First-principles data

Calculations on SiO2 (100) [P41212] on top of cubic NiAl (110) with r²SCAN+rVV10 (remark: an idealized interface; this method failed its lab check) yield an inverse interface capacitance with both electronic and lattice screening of -2.0 m²/F and an additional equivalent oxide thickness (EOT) including ionic relaxation of -0.7 Å.

With r²SCAN, we obtain for YCo3B2 [P6/mmm] an imaginary dielectric function ε2 (interband only) at 0.5 eV of 51, an imaginary dielectric function ε2 (interband only) at 0.75 eV of 37, an imaginary dielectric function ε2 (interband only) at 1 eV of 31, an imaginary dielectric function ε2 (interband only) at 1.25 eV of 31, an imaginary dielectric function ε2 (interband only) at 1.5 eV of 29 and an imaginary dielectric function ε2 (interband only) at 2 eV of 20.

With r²SCAN+rVV10, we obtain for C12H24INaO6 [R-3] an n-type DOS effective mass of 1.0 m₀, an effective conduction band density of states (300 K) of 2.5e+19 cm⁻³, a spacing of the two lowest CBs of 0.24 eV, an effective hole mass of 24 m₀, a density of states effective mass of holes of 21 m₀ and a Nv at 300 K of 2.4e+21 cm⁻³.

Calculations on K2Na2CeO4 [C2/m] (at T = 300 K) with r²SCAN yield a phonon frequency below which 50% of the heat is carried for a grain size of 100 nm of 70 cm^-1 and a phonon frequency below which 90% of the heat is carried for a grain size of 100 nm of 235 cm^-1.